Calculated properties

compound, symmetry, method, net spin moment [μ_B/atom]
Co3O2(BO3), #10, r2SCAN+U, 0.33
V3Sn, #63, r2SCAN meta-GGA, 0.14
AlBr3, P21/c, r2SCAN meta-GGA, 0.00
Zr3Ga2, #127, r2SCAN meta-GGA, 0.00